Calculations on Mg2Cd4S3Se3 (P3m1, #156) ((0001)-plane biaxial strain: +1%) with DFT-r2SCAN yield a lowest optical phonon at the zone centre (negative if imaginary) of 25.10 cm⁻¹, a mean electronic relative permittivity of 5.181 and a long-wavelength refractive index (mean over directions) of 2.276.
Calculations on plumbic oxide (PbO2) (I4_1/amd, #141) ((100)-plane biaxial strain: -3%) with DFT (LDA) yield a lowest optical phonon at the zone centre (negative if imaginary) of -53.47 cm⁻¹.
With DFT-r2SCAN, we obtain for AgFeO2 (I-42d) a lowest optical phonon at the zone centre (negative if imaginary) of 44.03 cm⁻¹.
Calculations on PtSnTe3S (P3m1, #156) with rVV10 yield a lowest optical phonon at the zone centre (negative if imaginary) of 31.84 cm⁻¹.
With DFT-PBEsol, we obtain for strontium pyrotantalate (Sr2Ta2O7) (C2/m, #12) a lowest optical phonon at the zone centre (negative if imaginary) of 73.29 cm⁻¹, a mean electronic relative permittivity of 3.311, a mean lattice thermal conductivity at 300 K of 3.584 W/(m K), a mean lattice thermal conductivity at 300 K with a single isotope of each element of 3.587 W/(m K) and a long-wavelength refractive index (mean over directions) of 1.820.
Calculations on MnAlF5 (Immm, #71) with DFT-HSE06 yield a lowest optical phonon at the zone centre (negative if imaginary) of 53.02 cm⁻¹.
With DFT-r2SCAN, we obtain for La2Au3Ga (Pmm2) (on the lattice of Sr2Au3Ga) a lowest optical phonon at the zone centre (negative if imaginary) of 44.60 cm⁻¹.
Calculations on La4Pb3GeO4 (I4mm, #107) (fixed La4SnPb3O4 cell) with DFT-PBEsol yield a lowest optical phonon at the zone centre (negative if imaginary) of 29.22 cm⁻¹.
Calculations on ordered CdS0.75Se0.25 (Cm, #8) with DFT-PBEsol yield a lowest optical phonon at the zone centre (negative if imaginary) of 37.21 cm⁻¹.
With PET-OMAD-S (machine-learned potential), we obtain for Mg4ZnCd3Al4 (P-43m, #215) a lowest optical phonon at the zone centre (negative if imaginary) of 66.34 cm⁻¹.
Calculations on HfSn3S7Se (R3m, #160) with PET-OMat-S (machine-learned potential) yield a lowest optical phonon at the zone centre (negative if imaginary) of 36.58 cm⁻¹, a mean lattice thermal conductivity at 300 K of 2.701 W/(m K), a lattice thermal conductivity across the c axis at 300 K of 2.320 W/(m K), a lattice thermal conductivity along the c axis at 300 K of 3.465 W/(m K) and a mean lattice thermal conductivity at 300 K with a single isotope of each element of 2.722 W/(m K).
Calculations on InGe (P4/mmm, #123) with HISS yield a lowest optical phonon at the zone centre (negative if imaginary) of 67.94 cm⁻¹.
Calculations on YInSe3 (P21/m) with DFT-PBEsol yield a lowest optical phonon at the zone centre (negative if imaginary) of 20.65 cm⁻¹.
Calculations on Al3NP2 (P3m1, #156) (P = 10 GPa) with DFT-r2SCAN yield a lowest optical phonon at the zone centre (negative if imaginary) of 83.93 cm⁻¹.
With DFT-PBEsol, we obtain for Ca3Cd2Cu2As4 (P-3m1, #164) ((11-20)-plane biaxial strain: -1.5%) a lowest optical phonon at the zone centre (negative if imaginary) of 50.07 cm⁻¹.
Calculations on MgRh2In (Fm-3m, #225) with PBEsol+D3(BJ)-ATM yield a lowest optical phonon at the zone centre (negative if imaginary) of 177.4 cm⁻¹.
With DFT-PBEsol, we obtain for InGa2Al3Sb6 (P3m1, #156) ((11-20)-plane biaxial strain: -2%) a lowest optical phonon at the zone centre (negative if imaginary) of 25.70 cm⁻¹.
Calculations on LuMn2O6 (P-31m, #162) with SevenNet-0 (machine-learned potential) yield a lowest optical phonon at the zone centre (negative if imaginary) of 124.6 cm⁻¹.
With WC, we obtain for RbAlSi (P-6m2) a lowest optical phonon at the zone centre (negative if imaginary) of 79.97 cm⁻¹.
With DFT-PBEsol, we obtain for GaInAsSb (Pmm2, #25) (remark: metallic, and in good metals electrons carry most of the heat; the lattice part leaves out scattering by electrons, so may be too high) a lowest optical phonon at the zone centre (negative if imaginary) of 46.17 cm⁻¹, a mean lattice thermal conductivity at 300 K of 12.40 W/(m K) and a mean lattice thermal conductivity at 300 K with a single isotope of each element of 12.48 W/(m K).
With PET-OMat-S (machine-learned potential), we obtain for ZnCd3SSe2Te (Cm, #8) (+3% axial strain in the [010] direction) a lowest optical phonon at the zone centre (negative if imaginary) of 33.44 cm⁻¹.
With SevenNet-0 (machine-learned potential), we obtain for K3LuTa2O8 (P-3m1) a lowest optical phonon at the zone centre (negative if imaginary) of -48.98 cm⁻¹.
Calculations on Ba2Mg2Sb2O (P63/mmc) with DFT-r2SCAN yield a lowest optical phonon at the zone centre (negative if imaginary) of 36.45 cm⁻¹, a mean lattice thermal conductivity at 300 K of 3.480 W/(m K), a lattice thermal conductivity across the c axis at 300 K of 3.815 W/(m K), a lattice thermal conductivity along the c axis at 300 K of 2.810 W/(m K) and a mean lattice thermal conductivity at 300 K with a single isotope of each element of 3.532 W/(m K).
Calculations on Ba2Mg2As2O (I4/mmm, #139) with DFT-PBEsol yield a lowest optical phonon at the zone centre (negative if imaginary) of 69.31 cm⁻¹.
Calculations on ScIn3AlN5 (R3m, #160) (+3% uniaxial deformation along [1-100], cell otherwise fixed) with SevenNet-l3i5 (machine-learned potential) yield a lowest optical phonon at the zone centre (negative if imaginary) of 55.19 cm⁻¹.
Calculations on Mn2CoZn (P4mm) with HSEsol yield a lowest optical phonon at the zone centre (negative if imaginary) of 151.8 cm⁻¹.
Calculations on MgPd5Ag2 (I4/mmm, #139) with DFT-HSE06 yield a lowest optical phonon at the zone centre (negative if imaginary) of 85.79 cm⁻¹.
With DFT-r2SCAN, we obtain for ordered Si0.5Ge0.5 (R-3m, #166) a lowest optical phonon at the zone centre (negative if imaginary) of 92.11 cm⁻¹, a mean lattice thermal conductivity at 300 K of 65.05 W/(m K), a lattice thermal conductivity across the c axis at 300 K of 70.14 W/(m K), a lattice thermal conductivity along the c axis at 300 K of 54.85 W/(m K) and a mean lattice thermal conductivity at 300 K with a single isotope of each element of 74.66 W/(m K).
With HSE06+D3, we obtain for monochlorogermane (GeH3Cl) (Cmc2_1, #36) (P = 1.5 GPa) a lowest optical phonon at the zone centre (negative if imaginary) of 59.42 cm⁻¹.
With DFT-r2SCAN, we obtain for Ba10SrLa (I4/mmm) a lowest optical phonon at the zone centre (negative if imaginary) of 34.53 cm⁻¹.
Calculations on BeCd3SeTe3 (R3m) with DFT-PBEsol yield a lowest optical phonon at the zone centre (negative if imaginary) of 23.16 cm⁻¹.
Calculations on CsSnSb (P6_3mc, #186) with optPBE-vdW yield a lowest optical phonon at the zone centre (negative if imaginary) of 33.08 cm⁻¹.